1. Na3CuCl4 (P-43m): PW91 unit cell volume (Z = 1) 213.9 Å³, volume per atom 26.74 Å³
2. Sc2Hf2N2S3 (R-3m): r2SCAN unit cell volume (hexagonal axes, 27 atoms) 426.9 Å³